DFT results

Formula  Symmetry  Functional  n_i at 900 K [cm⁻³]
BaZnZr2N4  Cmcm  HSE06 + SOC  1.3e+16